First-principles data

Within r2SCAN, LaFeSi2 (P21/m) is found to have an elastic constant C44 of 70.3 GPa, an elastic constant C55 of 69.0 GPa, an elastic constant C66 of 61.0 GPa, an elastic constant C15 of -11.2 GPa, an elastic constant C25 of 16.1 GPa and an elastic constant C35 of -17.0 GPa. Within r²SCAN+rVV10, La6Bi3SbSe2 (C2/m) is found to have an elastic constant C44 of 50.9 GPa, an elastic constant C55 of 50.9 GPa, an elastic constant C66 of 35.1 GPa, an elastic constant C15 of -21.0 GPa, an elastic constant C25 of 20.7 GPa and an elastic constant C35 of 0.2 GPa. Within r2SCAN, Ba2P2O7 (P1) is found to have an elastic constant C11 of 73.8 GPa, an elastic constant C12 of 53.2 GPa, an elastic constant C13 of 34.0 GPa, an elastic constant C22 of 104 GPa, an elastic constant C23 of 44.8 GPa and an elastic constant C33 of 130 GPa. Cu2SiSe2S (Cmc21) was studied in r2SCAN, where its elastic constant C11 equals 121 GPa, its elastic constant C12 equals 58.3 GPa, its elastic constant C13 equals 43.4 GPa, its elastic constant C22 equals 125 GPa, its elastic constant C23 equals 44.3 GPa and its elastic constant C33 equals 154 GPa. Within r2SCAN, MgAl2TiO6 (R3) is found to have an elastic constant C15 of 4.1 GPa. Rh2PdZn3 (P4/mmm) was studied in r2SCAN, where its elastic constant C11 equals 249 GPa, its elastic constant C12 equals 153 GPa, its elastic constant C13 equals 149 GPa, its elastic constant C33 equals 252 GPa, its elastic constant C44 equals 101 GPa and its elastic constant C66 equals 105 GPa. Within r2SCAN, BaMg2Cu2 (C2/m) is found to have an elastic constant C46 of -4.2 GPa. SrMg2VF8 (Cmmm) was studied in r²SCAN+U, where its elastic constant C11 equals 196 GPa, its elastic constant C12 equals 14.5 GPa, its elastic constant C13 equals 87.7 GPa, its elastic constant C22 equals 194 GPa, its elastic constant C23 equals 30.8 GPa and its elastic constant C33 equals 150 GPa. LaYNi4In2 (Pmm2) was studied in r2SCAN, where its elastic constant C44 equals 14.9 GPa, its elastic constant C55 equals 45.8 GPa and its elastic constant C66 equals 71.3 GPa. K2CdSb(SH)S3 (P-1) was studied in r²SCAN+rVV10, where its elastic constant C44 equals 11.1 GPa, its elastic constant C55 equals 8.5 GPa, its elastic constant C66 equals 8.3 GPa, its elastic constant C14 equals 2.4 GPa, its elastic constant C15 equals 0.0 GPa and its elastic constant C16 equals -1.3 GPa. Within r2SCAN, ZnGa2Al3 (P-1) is found to have an elastic constant C24 of 4.7 GPa, an elastic constant C25 of 3.0 GPa, an elastic constant C26 of 1.4 GPa, an elastic constant C34 of 0.6 GPa, an elastic constant C35 of 3.0 GPa and an elastic constant C36 of -3.7 GPa. Y4PtBi (P21/m) was studied in r2SCAN, where its elastic constant C11 equals 90.4 GPa, its elastic constant C12 equals 29.5 GPa, its elastic constant C13 equals 45.2 GPa, its elastic constant C22 equals 87.6 GPa, its elastic constant C23 equals 43.3 GPa and its elastic constant C33 equals 122 GPa. Within r2SCAN, Y2RuZn16 (R3m) is found to have an elastic constant C11 of 174 GPa, an elastic constant C12 of 62.2 GPa, an elastic constant C13 of 61.4 GPa, an elastic constant C33 of 169 GPa, an elastic constant C44 of 45.8 GPa and an elastic constant C14 of -4.1 GPa. Within r²SCAN+U, LaMo2O6 (P21) is found to have an elastic constant C44 of 64.3 GPa, an elastic constant C55 of 51.6 GPa, an elastic constant C66 of 45.0 GPa, an elastic constant C15 of 1.4 GPa, an elastic constant C25 of 15.1 GPa and an elastic constant C35 of -22.1 GPa. ordered Mg0.8Hg0.2S (R3m) was studied in r2SCAN, where its elastic constant C11 equals 91.5 GPa, its elastic constant C12 equals 46.5 GPa, its elastic constant C13 equals 40.2 GPa, its elastic constant C33 equals 98.7 GPa, its elastic constant C44 equals 16.7 GPa and its elastic constant C14 equals -8.7 GPa. CuC10O2N2H8S2 (P-1) was studied in r²SCAN+rVV10, where its elastic constant C44 equals 11.3 GPa, its elastic constant C55 equals 8.6 GPa, its elastic constant C66 equals 8.2 GPa, its elastic constant C14 equals 0.9 GPa, its elastic constant C15 equals 0.1 GPa and its elastic constant C16 equals -0.2 GPa. Within r2SCAN, ordered Hf0.25Ti0.75O2 (P-1) is found to have an elastic constant C44 of 56.9 GPa, an elastic constant C55 of 105 GPa, an elastic constant C66 of 79.9 GPa, an elastic constant C14 of 35.2 GPa, an elastic constant C15 of 18.4 GPa and an elastic constant C16 of 41.1 GPa. ScNiSi3 (Cmmm) was studied in r2SCAN, where its elastic constant C11 equals 263 GPa, its elastic constant C12 equals 91.9 GPa, its elastic constant C13 equals 51.1 GPa, its elastic constant C22 equals 332 GPa, its elastic constant C23 equals 66.8 GPa and its elastic constant C33 equals 228 GPa. Within r2SCAN, CuAu4In4 (I-42m) (remark: elastically unstable) is found to have an elastic constant C11 of 99.2 GPa, an elastic constant C12 of 54.5 GPa, an elastic constant C13 of 44.1 GPa, an elastic constant C33 of 73.1 GPa, an elastic constant C44 of 8.9 GPa and an elastic constant C66 of -4.4 GPa. Zr2PdCu3Al2 (P3m1) was studied in r2SCAN, where its elastic constant C11 equals 240 GPa, its elastic constant C12 equals 98.8 GPa, its elastic constant C13 equals 88.9 GPa, its elastic constant C33 equals 250 GPa, its elastic constant C44 equals 64.6 GPa and its elastic constant C14 equals -5.5 GPa. Zr2Nb2Pd (I4/mmm) was studied in r2SCAN, where its elastic constant C11 equals 218 GPa, its elastic constant C12 equals 111 GPa, its elastic constant C13 equals 108 GPa, its elastic constant C33 equals 209 GPa, its elastic constant C44 equals 42.6 GPa and its elastic constant C66 equals 43.1 GPa. Zr3Fe8Al (P3m1) was studied in r2SCAN, where its elastic constant C11 equals 256 GPa, its elastic constant C12 equals 90.2 GPa, its elastic constant C13 equals 79.9 GPa, its elastic constant C33 equals 259 GPa, its elastic constant C44 equals 63.1 GPa and its elastic constant C14 equals 3.4 GPa. Within r2SCAN, Y2Ni3PtP4 (P-4m2) is found to have an elastic constant C11 of 220 GPa, an elastic constant C12 of 115 GPa, an elastic constant C13 of 120 GPa, an elastic constant C33 of 265 GPa, an elastic constant C44 of 75.5 GPa and an elastic constant C66 of 41.5 GPa. Within r2SCAN, Mn3Pd12Ga (P4/mmm) is found to have an elastic constant C11 of 198 GPa, an elastic constant C12 of 148 GPa, an elastic constant C13 of 148 GPa, an elastic constant C33 of 199 GPa, an elastic constant C44 of 78.6 GPa and an elastic constant C66 of 78.3 GPa. Within r2SCAN, CrNi3P4 (Pm) is found to have an elastic constant C46 of 8.4 GPa. Within r2SCAN, SrMgAgGe2 (I-4m2) is found to have an elastic constant C11 of 111 GPa, an elastic constant C12 of 28.2 GPa, an elastic constant C13 of 35.1 GPa, an elastic constant C33 of 114 GPa, an elastic constant C44 of 48.4 GPa and an elastic constant C66 of 30.8 GPa. Within r2SCAN, TeO2 (Fdd2) is found to have an elastic constant C11 of 48.7 GPa, an elastic constant C12 of 37.2 GPa, an elastic constant C13 of 23.7 GPa, an elastic constant C22 of 145 GPa, an elastic constant C23 of 16.1 GPa and an elastic constant C33 of 41.3 GPa. BaIrSi (Cmce) was studied in r2SCAN, where its elastic constant C11 equals 84.5 GPa, its elastic constant C12 equals 31.2 GPa, its elastic constant C13 equals 30.9 GPa, its elastic constant C22 equals 175 GPa, its elastic constant C23 equals 118 GPa and its elastic constant C33 equals 171 GPa. MgMoB4 (Immm) was studied in r2SCAN, where its elastic constant C44 equals 163 GPa, its elastic constant C55 equals 202 GPa and its elastic constant C66 equals 251 GPa. Within r2SCAN, CrMnFeGe (F-43m) is found to have an elastic constant C11 of 169 GPa, an elastic constant C12 of 120 GPa and an elastic constant C44 of 120 GPa. La2Zn3InGa4 (P-4m2) was studied in r2SCAN, where its elastic constant C11 equals 123 GPa, its elastic constant C12 equals 40.8 GPa, its elastic constant C13 equals 59.4 GPa, its elastic constant C33 equals 123 GPa, its elastic constant C44 equals 48.8 GPa and its elastic constant C66 equals 48.6 GPa. Within r2SCAN, SrPO3F (P21/c) is found to have an elastic constant C44 of 32.6 GPa, an elastic constant C55 of 23.1 GPa, an elastic constant C66 of 29.4 GPa, an elastic constant C15 of -3.7 GPa, an elastic constant C25 of -12.3 GPa and an elastic constant C35 of -10.7 GPa.